{"formula": "Os2TiAl", "sg": "Fm-3m", "xc": "r²SCAN", "depth of absorption at 30.4 nm by TDDFT [nm]": 11.6, "depth of absorption at 58.4 nm by TDDFT [nm]": 7.2, "reflectance at 30.4 nm by TDDFT [%]": 1.57, "reflectance at 58.4 nm by TDDFT [%]": 20.3}
{"formula": "AlSiS4", "sg": "I-4", "xc": "LDA", "depth of absorption at 30.4 nm by TDDFT [nm]": 362.4, "depth of absorption at 58.4 nm by TDDFT [nm]": 20.6, "reflectance at 30.4 nm by TDDFT [%]": 0.23, "reflectance at 58.4 nm by TDDFT [%]": 10.0, "depth of absorption at 30.4 nm over that at 58.4 nm": 17.6}
{"formula": "RhIr", "sg": "Fd-3m", "xc": "r²SCAN", "depth of absorption at 30.4 nm by TDDFT [nm]": 13.6, "depth of absorption at 58.4 nm by TDDFT [nm]": 3.7, "reflectance at 30.4 nm by TDDFT [%]": 2.67, "reflectance at 58.4 nm by TDDFT [%]": 26.7}
{"formula": "Zr2Zn", "sg": "I4/mmm", "xc": "LDA", "depth of absorption at 30.4 nm by TDDFT [nm]": 8.8, "depth of absorption at 58.4 nm by TDDFT [nm]": 40.3, "reflectance at 30.4 nm by TDDFT [%]": 2.89, "reflectance at 58.4 nm by TDDFT [%]": 1.4}
{"formula": "RbGdCl4", "sg": "P2/c", "xc": "LDA", "depth of absorption at 30.4 nm by TDDFT [nm]": 55.3, "depth of absorption at 58.4 nm by TDDFT [nm]": 11.8, "reflectance at 30.4 nm by TDDFT [%]": 0.44, "reflectance at 58.4 nm by TDDFT [%]": 6.0, "depth of absorption at 30.4 nm over that at 58.4 nm": 4.7}
{"formula": "TcRu2", "sg": "P63/mmc", "xc": "r²SCAN", "depth of absorption at 30.4 nm by TDDFT [nm]": 18.6, "depth of absorption at 58.4 nm by TDDFT [nm]": 3.9, "reflectance at 30.4 nm by TDDFT [%]": 0.57, "reflectance at 58.4 nm by TDDFT [%]": 34.9}
{"formula": "Cs2SiH6", "sg": "Fm-3m", "xc": "LDA", "depth of absorption at 30.4 nm by TDDFT [nm]": 104.1, "depth of absorption at 58.4 nm by TDDFT [nm]": 12.2, "reflectance at 30.4 nm by TDDFT [%]": 0.32, "reflectance at 58.4 nm by TDDFT [%]": 8.6, "depth of absorption at 30.4 nm over that at 58.4 nm": 8.5}